First-principles data

When AuScSnSeS2 [Cmcm] is calculated with r2SCAN meta-GGA, the field gradient Vzz (Sc) is 1.96 ×10²¹ V/m², the field gradient's asymmetry (Sc) is 0.21, the quadrupole coupling size (Sc) is 10.4 MHz, the highest NQR line (Sc) is 2.23 MHz, the field gradient Vzz (Sn) is 19.3 ×10²¹ V/m² and the field gradient's asymmetry (Sn) is 0.40.
When In3TaO7 [P-1] is calculated with r2SCAN meta-GGA, the theoretical least direct gap is 2.16 eV and the theoretical band gap with spin-orbit coupling is 2.15 eV.
When κ-phase Hf9W4Co is calculated with r2SCAN meta-GGA, the theoretical band gap is 0.00 eV.
When melt-quenched amorphous Si-La-O (cation ratio Si:La = 82:18) is calculated with r2SCAN+rVV10 (remark: a learned potential made the glass), the density is 3.096 g/cm³, the Young's modulus is 64.966 GPa, the mean coordination of the cations is 4.426, the mean bond length is 1.846 Å and the formation energy is -3.109 eV/atom.